Simulation summary

* CsUO2(NO3)3 [R-3c]: r2SCAN + spin-orbit coupling spin splitting of the valence band 0.00 meV, α (VB spin splitting) 0.00 eV Å, spin splitting ΔCB 0.00 meV, linear spin-splitting coefficient of the conduction band 0.00 eV Å
* Ag2PdBr4 [Cmce]: r2SCAN + spin-orbit coupling spin splitting of the valence band 0.00 meV, α (VB spin splitting) 0.00 eV Å, spin splitting ΔCB 0.00 meV, linear spin-splitting coefficient of the conduction band 0.00 eV Å
* Na2Au2ThTe4 [#12]: r2SCAN + spin-orbit coupling spin splitting of the valence band 0.00 meV, α (VB spin splitting) 0.00 eV Å, spin splitting ΔCB 0.00 meV, linear spin-splitting coefficient of the conduction band 0.00 eV Å
* anti-K2NiF4-type Ba4Sb2O: r2SCAN + spin-orbit coupling spin splitting of the valence band 0.00 meV, α (VB spin splitting) 0.00 eV Å, spin splitting ΔCB 0.00 meV, linear spin-splitting coefficient of the conduction band 0.00 eV Å
* Sr2Pt3O8 [C2/m]: r2SCAN + spin-orbit coupling spin splitting of the valence band 0.00 meV, α (VB spin splitting) 0.00 eV Å, spin splitting ΔCB 0.00 meV, linear spin-splitting coefficient of the conduction band 0.00 eV Å
* ordered PbZr0.5Ti0.5O3 [#9]: r2SCAN + spin-orbit coupling spin splitting of the valence band 12 meV, α (VB spin splitting) 0.38 eV Å, spin splitting ΔCB 0.00 meV, linear spin-splitting coefficient of the conduction band 0.09 eV Å
* AuScSnSe3 [#62]: r2SCAN + spin-orbit coupling spin splitting of the valence band 0.00 meV, α (VB spin splitting) 0.00 eV Å, spin splitting ΔCB 0.00 meV, linear spin-splitting coefficient of the conduction band 0.00 eV Å
* Rb2CaZn2O4 [C2/m]: r2SCAN + spin-orbit coupling spin splitting of the valence band 0.00 meV, α (VB spin splitting) 0.00 eV Å, spin splitting ΔCB 0.00 meV, linear spin-splitting coefficient of the conduction band 0.00 eV Å
* C20H10La2O18 [#2]: r2SCAN + spin-orbit coupling spin splitting of the valence band 0.00 meV, α (VB spin splitting) 0.00 eV Å, spin splitting ΔCB 0.00 meV, linear spin-splitting coefficient of the conduction band 0.00 eV Å
* ordered Na1.5Li0.5ZrSe3 [#12]: r2SCAN + spin-orbit coupling spin splitting of the valence band 0.00 meV, α (VB spin splitting) 0.00 eV Å, spin splitting ΔCB 0.00 meV, linear spin-splitting coefficient of the conduction band 0.00 eV Å
* SrReO3 [C2/m]: r2SCAN + spin-orbit coupling spin splitting of the valence band 0.00 meV, α (VB spin splitting) 0.00 eV Å, spin splitting ΔCB 0.00 meV, linear spin-splitting coefficient of the conduction band 0.00 eV Å
* pretulite (ScPO4): r2SCAN + spin-orbit coupling spin splitting of the valence band 0.00 meV, α (VB spin splitting) 0.00 eV Å, spin splitting ΔCB 0.00 meV, linear spin-splitting coefficient of the conduction band 0.00 eV Å